DFT results

crystal & space group & method & result \\
\hline
ScVN2 (scandium vanadium nitride) & Fd-3m & PBEsol & unit cell volume (Z = 16) 612.5 Å³ \\
LaY15Au16 & Fm-3m & r2SCAN & volume of the conventional unit cell 2982 Å³; number of formula units Z 4 \\
CsBePaS4 (cesium beryllium protactinium sulfide) & P21/m & r2SCAN+rVV10 & cell volume 343.3 Å³; number of formula units Z 2 \\
C3H9BrSn & P21/m & r2SCAN+D3(BJ)-ATM & volume of the unit cell 344.7 Å³; number of atoms in the cell 28 \\